Calculations on the Si 2p core level of Ag2SiS3 (P21/c) (reference: silicon, in space group 227) with r²SCAN yield a binding energy relative to the valence band maximum of 100.65 eV, a core-level shift of 1.86 eV, an initial-state component of the XPS chemical shift of 1.29 eV and a final-state contribution to the core-level shift of 0.57 eV.
With r2SCAN with HSE06 band edges, we obtain for the Cl_{S} defect in orthorhombic AgCuS (Pnma, #62) (in the growth that favours it most) a formation energy with the Fermi level at midgap of 1.31 eV.
Calculations on the orthorhombic YScO₃(100)/cubic AlP(110) interface with r2SCAN+rVV10 yield a work of separation W_sep of 1.99 J/m^2, a minimum interfacial distance of 1.79 Å and a dipole potential step across the interface of -1.28 eV.
Calculations on tetragonal NaAuGa₃ (I4mm, #107) with r²SCAN yield a bare Drude plasma energy of 6.63 eV, an unscreened plasma energy (minimum over polarisation directions) of 6.56 eV, a lowest plasmon energy of 12.38 eV, a LSPR quality factor −ε′/ε″ (λ = 633 nm) of 0.79, a solar-weighted absorptance of an optically thick sample of 30 % and a daylight transmission at 10 nm thickness of 26 %.
Calculations on trigonal NiCo₂Sn₂ (P3m1, #156) with PET-OMat-S (machine-learned potential) yield an incompressibility of 127 GPa.
Calculations on tetragonal Y₅Rh₄Pt (P4/mmm, #123) with r²SCAN yield an Y 4d orbital occupancy per atom of 2.0, a centroid of the occupied Y 4d PDOS (E_F = 0) of -2.66 eV, a Rh 4d orbital occupancy per atom of 8.4, a centroid of the occupied Rh 4d PDOS (E_F = 0) of -2.47 eV, a Pt 5d orbital occupancy per atom of 9.0 and a centroid of the occupied Pt 5d PDOS (E_F = 0) of -3.69 eV.
With r²SCAN, we obtain for orthorhombic ZrTaN₃ (Ibca, #73) an incompressibility of 250 GPa.
Calculations on monoclinic InSb₂S₄Cl (C2/m, #12) with r2SCAN+rVV10 yield a magnitude of e²qQ/h at the Cl site of 13.9 MHz and a highest zero-field quadrupole resonance frequency of the Cl nuclei of 7.25 MHz.
Calculations on tetragonal LaCuGa₂Al (I-4m2, #119) with r²SCAN yield an incompressibility of 88 GPa.
With r²SCAN, we obtain for Cu3MoO3F3 (R3) a maximum Pockels coefficient r_max of 9.04 pm/V, a (n³r)_max of 264 pm/V and a maximum electro-optic figure of merit n³r/ε (ε along the field) of 15.1 pm/V.
With GW (G₀W₀@r2SCAN), we obtain for orthorhombic HfTiO₄ (P2₁2₁2, #18) a calculated band gap of 4.53 eV. In the lab, HfTiO4 (orthorhombic, Pbcn) shows an optical gap of 3.42 eV (nanostructure, nanocrystalline sputtered film, allowed indirect transition, optical transmission).
Calculations on orthorhombic TiTa₂Ge₆ (C222, #21) with r²SCAN yield a ΔE_f of -0.28 eV per atom.
With r²SCAN, we obtain for rhombohedral YAlO₃ (R-3c, #167) (at 300 K) a frequency below which phonons contribute 50% of κ_L in 100 nm grains of 316 cm⁻¹ and a frequency below which phonons contribute 90% of κ_L in 100 nm grains of 566 cm⁻¹.
With r²SCAN, we obtain for monoclinic Ti₂Pd₃Au₆ (C2/m, #12) a mean Bader basin volume V_Bader of Ti of 9.7 Å^3, a mean Bader basin volume V_Bader of Pd of 16.1 Å^3 and a mean Bader basin volume V_Bader of Au of 18.5 Å^3.
Calculations on Sr2BiAuO6 (C2/m) with HSE06 yield a calculated smallest direct gap of 3.08 eV, a bandgap calculated with spin–orbit coupling (SOC) of 2.90 eV and a calculated minimum direct band gap with spin-orbit coupling of 3.07 eV.
With r2SCAN with hybrid band edges, we obtain for amorphous HfZnO3 on 4H-SiC (remark: a learned potential made the glass; this method failed a lab check: barrier for electrons) an electron tunneling barrier of -0.106 eV.
Calculations on the F_{Se} defect in 4H-GaSe (site 2a at 0 0 0.36, in the growth that favours it most) with r2SCAN+rVV10 with HSE06 band edges yield a formation energy with the Fermi level at midgap of 1.66 eV.
With r²SCAN, we obtain for monoclinic Cs₃NaAu₂AsP (Pm, #6) an orientationally averaged effective hole mass (harmonic average) of 0.734 mₑ.
Calculations on rhombohedral Na₂Ti(OH)₆ (R-3, #148) with r2SCAN+rVV10 yield an energy separation between the two highest valence bands of 0.00 eV.
Calculations on cubic CaO₂ (Pa-3, #205) with a fit to the RPA's screening (on r2SCAN's bands) yield an inverse screening radius of 1.43 Å⁻¹.
Calculations on monoclinic RbTlAgBr₆ (C2, #5) with r2SCAN+rVV10 yield an electron density-of-states effective mass of 4.2 mₑ, a conduction-band effective DOS at 300 K of 2.1e+20 cm⁻³, a separation between the lowest conduction band and the next one of the same spin of 0.99 eV, an effective mass of a hole (m*_h) of 7.1 mₑ, a density of states effective mass of holes of 7.1 mₑ and a VB effective density of states at 300 K of 4.7e+20 cm⁻³.
With HSE06, we obtain for TiTaRe2 (Pmmm) an incompressibility of 278 GPa.
Calculations on rhombohedral KIrS₂ (R3m, #160) with HSE06 yield a calculated minimum vertical band gap of 2.447 eV.
With r2SCAN+rVV10, we obtain for tetragonal Sr₂ZnBi₅ (I4mm, #107) a ΔE_f of -0.43 eV per atom.
With HSE06, we obtain for the F_{C}-Sc_{Si} associate in 4H-SiC a binding energy (positive means attraction) for F_{C}⁺³ + Sc_{Si}⁻¹ → (F_{C}-Sc_{Si})⁺² of 2.82 eV, a binding energy (positive means attraction) for F_{C}⁺² + Sc_{Si}⁻¹ → (F_{C}-Sc_{Si})⁺¹ of 2.56 eV, a binding energy (positive means attraction) for F_{C}⁺¹ + Sc_{Si}⁻¹ → (F_{C}-Sc_{Si})⁰ of 1.99 eV and a binding energy (positive means attraction) for F_{C}⁰ + Sc_{Si}⁻¹ → (F_{C}-Sc_{Si})⁻¹ of 2.06 eV.
With r²SCAN, we obtain for tetragonal ZrCu₂Ge₂ (I4/mmm, #139) a R(450 nm) of 49 %, a R(550 nm) of 56 %, a R(633 nm) of 56 % and a R(650 nm) of 57 %.
Calculations on NOCl (Pnma) (at 1 GPa) with HSE06+D3 yield a longest O bond length in the first coordination shell of 1.113 Å and a volume strain ε_V of -7.693 %.
Calculations on Im-3m Na(100) on Pm-3m ErMg(100) with r2SCAN+rVV10 yield a work of separation W_sep of 0.854 J/m^2, a minimum interfacial distance of 3.56 Å and a work function difference (film minus the substrate) of -0.420 eV.
With r²SCAN, we obtain for Hf3Ru3Ge2Si (P-62m) a N(E_F) of 0.38 per eV per atom.
Calculations on monoclinic Ni₂SiP (P2₁/c, #14) with r²SCAN yield a R(450 nm) of 44 %, a R(550 nm) of 47 %, a R(633 nm) of 49 % and a R(650 nm) of 49 %.
With r²SCAN, we obtain for orthorhombic LiPaTiS₄ (Imma, #74) a calculated band gap of 0.00 eV.
With r2SCAN+rVV10, we obtain for monoclinic Ta₂NiO₄Se₂ (C2/c, #15) a density ρ of 7.67 g/cc, a signed distance to the hull of all other phases (positive above) of 66 meV atom⁻¹ and an atomisation energy per atom of 6.38 eV per atom.